First-principles data

r2SCAN+rVV10 predicts that BiHgAuS3 [Cc] has a unit-cell volume (Z = 4) of 609.8 Å³.

SevenNet-0 (machine-learned potential) predicts that TiSiC2 [P-4m2] has a unit-cell volume of 46.87 Å³, a number of atoms in the cell of 4 and a volume per atom of 11.72 Å³.

PET-OMAD-S (machine-learned potential) predicts that LiCuGa2Se4 [I-42m] has a volume of the unit cell of 351.8 Å³, a number of atoms in the cell of 16 and a volume per atom of 21.98 Å³.

PBE+D3(BJ) predicts that ZrMoS4 [Pmmn] has a unit-cell volume of 228.5 Å³ and a number of atoms in the cell of 12.

TPSS gives CaZrTeO6 [P312] a unit cell volume of 126.4 Å³, a number of atoms in the cell of 9 and a volume per atom of 14.05 Å³.

r2SCAN+rVV10 gives BeCN2 [I-4m2] a cell volume (Z = 2) of 74.96 Å³ and a volume per atom of 9.370 Å³.

r²SCAN predicts that Zr5AgSb3 [P6_3/mcm] has a cell volume V (Z = 2) of 386.1 Å³ and a volume per atom of 21.45 Å³.

OFR2 predicts that AlAu5P [P4/mmm] has a unit-cell volume (7 atoms) of 121.4 Å³ and a volume per atom of 17.35 Å³.